PaRuIn in C2/m was studied in r²SCAN, where its free-carrier plasma frequency equals 2.58 eV, its r.m.s. Fermi speed equals 3.08 ×10⁵ m/s, its resistivity–mean free path product (ρλ) equals 23.7 ×10⁻¹⁶ Ω m², its minimum plasma frequency equals 1.79 eV, its Drude plasma energy (maximum over directions) equals 2.95 eV and its best-axis ρλ equals 17.8 ×10⁻¹⁶ Ω m².
AuBi in Fm-3m was studied in r2SCAN+rVV10, where its free-carrier plasma frequency equals 9.70 eV, its r.m.s. Fermi speed equals 13.9 ×10⁵ m/s and its resistivity–mean free path product (ρλ) equals 7.45 ×10⁻¹⁶ Ω m².